DFT results

MACE-MPA-0 (machine-learned potential) run on Pb2HfTiO6 (Pmm2) finished: volume of the unit cell = 139.7 Å³, number of formula units Z = 1
SevenNet-l3i5 (machine-learned potential) run on MgZrNi2 (Amm2) finished: volume of the unit cell (8 atoms) = 128.5 Å³
PBEsol run on ordered Cd0.4Zn0.6Se0.4Te0.6 (R3m) finished: volume of the unit cell (hexagonal axes) = 839.4 Å³, number of atoms in the cell = 30
r2SCAN run on Ga5Sb2As3 (I-4m2) finished: volume of the unit cell = 501.9 Å³, number of formula units Z = 2, volume per atom = 25.10 Å³
r2SCAN run on WVN2 (P-6) finished: volume of the unit cell = 112.4 Å³, number of atoms in the cell = 12
MACE-MPA-0 (machine-learned potential) run on Fe2Ni (P-3m1) finished: volume of the unit cell (3 atoms) = 35.11 Å³
r2SCAN+rVV10 run on NbVO4 (I41md) finished: volume of the unit cell (Z = 4) = 262.3 Å³, volume per atom = 10.93 Å³
r2SCAN+U run on KMoF4 (Cmcm) finished: volume of the unit cell = 409.0 Å³, number of atoms in the cell = 24
PET-OMat-S (machine-learned potential) run on CdZn3S4 (Pm) finished: volume of the unit cell = 172.9 Å³, number of formula units Z = 1
r2SCAN run on Bi2TiO5 (Cmc21) finished: volume of the unit cell = 496.6 Å³, number of formula units Z = 4
r2SCAN run on Mg2CdZnSe4 (Cm) finished: volume of the unit cell = 416.2 Å³, number of formula units Z = 2, volume per atom = 26.01 Å³
r2SCAN run on Mg3Al4C4S (R-3m) finished: volume of the unit cell (hexagonal axes, Z = 3) = 442.8 Å³
r2SCAN run on corundum-type Ti2O3 (R-3c) finished: volume of the unit cell (hexagonal axes) = 311.2 Å³, number of atoms in the cell = 30, volume per atom = 10.38 Å³
HSE06+D3 run on NF3 (R3m) finished: volume of the unit cell (hexagonal axes) = 211.9 Å³, number of formula units Z = 3
HSE06 run on Sr2GdTaO6 (I4/m) finished: volume of the unit cell = 287.8 Å³, number of formula units Z = 2, volume per atom = 14.39 Å³
HSE06+D3(BJ) run on HfPtSe3Te (P3m1) finished: volume of the unit cell = 137.8 Å³, number of atoms in the cell = 6, volume per atom = 22.97 Å³
r2SCAN run on Mg3VIr4 (P4/mmm) finished: volume of the unit cell = 114.4 Å³, number of atoms in the cell = 8
r2SCAN run on Cu3Sn (Pm-3m) finished: volume of the unit cell = 56.15 Å³, number of formula units Z = 1
PBE run on WC-type NbN finished: volume of the unit cell (Z = 1) = 21.92 Å³
PBE run on Y2AlGe (Amm2) finished: volume of the unit cell (8 atoms) = 191.4 Å³, volume per atom = 23.93 Å³
r2SCAN run on CsNbO3 (C2/m) finished: volume of the unit cell (Z = 4) = 369.8 Å³, volume per atom = 18.49 Å³
MS0 run on SrCu2GeO4 (P3221) finished: volume of the unit cell = 315.1 Å³, number of atoms in the cell = 24
LDA run on LiAg2 (P2/m) finished: volume of the unit cell = 90.03 Å³, number of atoms in the cell = 6
r2SCAN+rVV10 run on KAg2VO4 (I-42m) finished: volume of the unit cell (Z = 2) = 237.4 Å³, volume per atom = 14.84 Å³
rev-vdW-DF2 run on Ba2BiInSe5 (Cmc21) finished: volume of the unit cell = 1095 Å³, number of formula units Z = 4
HSE12s run on In4NAs2P (R3m) finished: volume of the unit cell (hexagonal axes) = 579.7 Å³, number of formula units Z = 3
PBEsol run on Sc2InN3 (P-3m1) finished: volume of the unit cell = 69.57 Å³, number of formula units Z = 1
PBEsol run on LaPd4Pt2Sb (P-4m2) finished: volume of the unit cell = 136.0 Å³, number of formula units Z = 1
r2SCAN run on KMgNiF7 (P-1) finished: volume of the unit cell = 249.6 Å³, number of formula units Z = 2
r2SCAN run on L12 TaRh3 finished: volume of the unit cell = 57.68 Å³, number of atoms in the cell = 4, volume per atom = 14.42 Å³
HSE06 run on Zn7Al3 (C2/m) finished: volume of the unit cell (20 atoms) = 314.2 Å³
LDA run on Sr4SO3 (Pm-3m) finished: volume of the unit cell (Z = 1) = 153.0 Å³